DFT results

Crystal & Symmetry & Method & Result \\
\hline
CaLaAsTe & R3m & r2SCAN+rVV10 & absolute value of the nuclear quadrupole coupling constant of lanthanum 9.84 MHz; highest NQR transition frequency for La 2.11 MHz; Vzz at the As nucleus 1.71 ×10²¹ V/m²; quadrupole asymmetry parameter for arsenic 0.00; absolute value of the nuclear quadrupole coupling constant of arsenic 12.8 MHz; highest NQR transition frequency for As 6.42 MHz \\
Ni9 Sb1 Ti2 & P4/mmm, No. 123 & r²SCAN & absolute value of the nuclear quadrupole coupling constant of antimony 61.3 MHz; highest NQR transition frequency for Sb 18.4 MHz \\
Ca1 Ir1 Sn1 Zn1 & C2/m, No. 12 & r²SCAN & absolute value of the nuclear quadrupole coupling constant of zinc 26.0 MHz; highest NQR transition frequency for Zn 7.81 MHz; Vzz at the Sn nucleus 16.0 ×10²¹ V/m²; quadrupole asymmetry parameter for tin 0.24 \\
C12H16F6N2O4V2 & P-1, No. 2 & r2SCAN+rVV10 & absolute value of the nuclear quadrupole coupling constant of vanadium 3.95 MHz; highest NQR transition frequency for V 0.843 MHz \\
Br8 Cr1 Cs1 Zn2 & R-3, No. 148 & r2SCAN+U+rVV10 & absolute value of the nuclear quadrupole coupling constant of zinc 10.3 MHz; highest NQR transition frequency for Zn 3.08 MHz; Vzz at the Cr nucleus -0.22 ×10²¹ V/m²; quadrupole asymmetry parameter for chromium 0.00; absolute value of the nuclear quadrupole coupling constant of chromium 0.785 MHz; highest NQR transition frequency for Cr 0.393 MHz \\
In1 Na1 Te2 & I4/mcm, No. 140 & r2SCAN+rVV10 & absolute value of the nuclear quadrupole coupling constant of indium 35.7 MHz; highest NQR transition frequency for In 5.96 MHz; Vzz at the Te nucleus -34.4 ×10²¹ V/m²; quadrupole asymmetry parameter for tellurium 0.30 \\
Ca2 Ge3 La3 & P63/mcm, No. 193 & r²SCAN & absolute value of the nuclear quadrupole coupling constant of lanthanum 41.1 MHz; highest NQR transition frequency for La 8.58 MHz; Vzz at the Ge nucleus 5.80 ×10²¹ V/m²; quadrupole asymmetry parameter for germanium 0.59; absolute value of the nuclear quadrupole coupling constant of germanium 27.5 MHz; highest NQR transition frequency for Ge 4.45 MHz \\
CsSc(SO4)2 & P-3m1 & r²SCAN & absolute value of the nuclear quadrupole coupling constant of scandium 2.63 MHz; highest NQR transition frequency for Sc 0.564 MHz; Vzz at the S nucleus -3.23 ×10²¹ V/m²; quadrupole asymmetry parameter for sulfur 0.00; absolute value of the nuclear quadrupole coupling constant of sulfur 5.42 MHz; highest NQR transition frequency for S 2.71 MHz \\